Computed values

[DFT (r2SCAN)] Ir4Ge5 (P-4c2): ΔEf = -0.35 eV atom⁻¹
[DFT (r2SCAN)] Ca₂CoIrO₆ (P2₁/c, no. 14): ΔEf = -1.97 eV atom⁻¹
[rVV10] W₂SnS₄Se₂ (P3m1, no. 156): ΔEf = -0.48 eV atom⁻¹
[PET-MAD-S 1.6+D3(BJ) (machine-learned potential)] ZnCd₂Te₃ (Cmc2₁, no. 36): ΔEf = -0.55 eV atom⁻¹
[DFT (r2SCAN)] Y₂Co₄SiGeAs₂ (Amm2, no. 38): ΔEf = -0.73 eV atom⁻¹
[RPA@r2SCAN] CuInSn₂O₆ (R3, no. 146): ΔEf = -1.61 eV atom⁻¹
[DFT (r2SCAN)] Ca₄MgZnO₆ (C2/m, no. 12): ΔEf = -2.83 eV atom⁻¹
[DFT (r2SCAN)] FeNi5Al6 (Cmmm): ΔEf = -0.60 eV atom⁻¹
[DFT (LDA)] ZrPd₂Ag (I4/mmm, no. 139): ΔEf = -0.61 eV atom⁻¹
[MACE-MPA-0 (machine-learned potential)] LuNi₄Au (F4̄3m, no. 216): ΔEf = -0.42 eV atom⁻¹
[r2SCAN+rVV10] Nd₄CS₂ (Cmmm, no. 65): ΔEf = -1.47 eV atom⁻¹
[MS0] Ca3Ag2 (Immm): ΔEf = -0.26 eV atom⁻¹
[SevenNet-0 (machine-learned potential)] PdPtAgAl (I4/mmm, no. 139): ΔEf = -0.67 eV atom⁻¹
[DFT (r2SCAN)] VCo5Pt6 (Immm): ΔEf = -0.25 eV atom⁻¹
[DFT (r2SCAN)] Zr₂TaN₃ (P6₃/mmc, no. 194): ΔEf = -1.67 eV atom⁻¹
[DFT (r2SCAN)] PbTiS₂ (R3̄m, no. 166): ΔEf = -1.19 eV atom⁻¹